DFT results

According to LDA, MnAlPb in P4/nmm (remark: doubtful) has a unit-cell volume of 103.7 Å³, a number of formula units Z of 2 and a volume per atom of 17.28 Å³.

According to LAK, Pb2O3 in P21/c has a volume of the conventional unit cell of 323.0 Å³ and a number of atoms in the cell of 20.

At the r2SCAN+rVV10 level, Sr3Sn2Se5 in C2/m shows a cell volume V of 583.8 Å³ and a number of formula units Z of 2.

According to r2SCAN, FeCo2Ni3Pt3 in Pmmm has a unit-cell volume (Z = 4) of 452.5 Å³ and a volume per atom of 12.57 Å³.

At the r2SCAN level, LaLuNb2O8 in Cm shows a cell volume V (Z = 2) of 320.6 Å³ and a volume per atom of 13.36 Å³.

At the r2SCAN level, Ca2Ta(PO4)3 in Fddd shows a cell volume (144 atoms) of 1610 Å³ and a volume per atom of 11.18 Å³.

According to PBEsol, α-Ti in P63/mmc has a unit cell volume of 33.27 Å³ and a number of atoms in the cell of 2.

At the CHGNet 0.3.0 (machine-learned potential) level, β-NiAl shows a unit cell volume (Z = 1) of 24.05 Å³ and a volume per atom of 12.02 Å³.

According to PBE, SiGe in Cm has a cell volume V (12 atoms) of 263.8 Å³.

At the r2SCAN level, CsNa2ScCl6 in R3 shows a conventional cell volume (hexagonal axes) of 847.1 Å³ and a number of atoms in the cell of 30.

At the PET-OMAD-S (machine-learned potential) level, BaPdZn3 in I4mm shows a volume of the unit cell (Z = 2) of 208.1 Å³.

According to PBEsol, La2W4Pb2SiGeC2 in I4mm has a unit cell volume of 436.5 Å³ and a number of formula units Z of 2.

According to PET-OMat-S+D3(BJ) (machine-learned potential), CsRbGe2I6 in P4/mmm has a volume of the unit cell of 410.8 Å³ and a number of formula units Z of 1.

According to r2SCAN+rVV10, ZnInAlTe2Se2 in C2 has a unit cell volume of 400.5 Å³ and a number of atoms in the cell of 14.

According to MACE-MPA-0 (machine-learned potential), Co2FeAl in Cmmm has a cell volume of 186.8 Å³ and a number of atoms in the cell of 16.

According to r2SCAN, fcc NbH2 has a unit cell volume (12 atoms) of 93.96 Å³.

According to r2SCAN, CuBe3Zn2 in R-3m has a unit cell volume (hexagonal axes) of 187.6 Å³ and a number of formula units Z of 3.

According to LAK, SrPb3S4 in R-3m has a unit-cell volume (hexagonal axes) of 680.5 Å³ and a number of atoms in the cell of 24.

According to LDA, Na3As-type Na3Sb has a unit cell volume of 217.6 Å³ and a number of atoms in the cell of 8.

According to PET-MAD-S 1.6 (machine-learned potential), NaAu2 in Fd-3m has a unit cell volume of 487.0 Å³ and a number of formula units Z of 8.

According to r2SCAN, Ni9Sb2As in P4/mmm has a unit cell volume of 145.6 Å³, a number of atoms in the cell of 12 and a volume per atom of 12.13 Å³.

According to r2SCAN, EuGa2Al2 in I4/mmm has a cell volume V of 199.6 Å³ and a number of atoms in the cell of 10.

At the PBEsol level, LaMg4Si3 in P4/mmm shows a volume of the conventional unit cell of 168.0 Å³ and a number of formula units Z of 1.

At the PET-OMat-S (machine-learned potential) level, Pb5Se4Te in Immm shows a conventional cell volume of 622.2 Å³ and a number of atoms in the cell of 20.